Calculated properties

1. Ba1 Ir1 Rh1 Si2 (No. 119): r²SCAN reflection dip wavelength λ_dip 410 nm, reflectance R(λ_dip) 37 %
2. Cl5 K2 Te1 (No. 63): r²SCAN+rVV10 reflection dip wavelength λ_dip 420 nm, reflectance R(λ_dip) 9 %